DFT results

delafossite CuTaN₂, (011̄2) facet by r²SCAN+rVV10 (remark: the crystal distorts in a learned potential) -> surface electron affinity (semilocal DFT) 4.37 eV, surface ionization potential (semilocal DFT) 5.08 eV
BaGeO3 [P21/c], (001) surface by r²SCAN -> surface electron affinity (semilocal DFT) 2.35 eV, surface ionization potential (semilocal DFT) 6.51 eV
smithsonite (ZnCO3) [R-3c], (10-14) surface by r²SCAN+rVV10 -> surface electron affinity (semilocal DFT) 2.93 eV, surface ionization potential (semilocal DFT) 7.33 eV
InSbSe [Pm], (001) facet by r²SCAN+rVV10 (remark: from the mean of two unlike faces) -> surface electron affinity (semilocal DFT) 4.21 eV, surface ionization potential (semilocal DFT) 5.27 eV